First-principles data

With r²SCAN+rVV10, we obtain for Ca4S3Cl2 (No. 12) a mean electron effective mass of 0.62 m_e.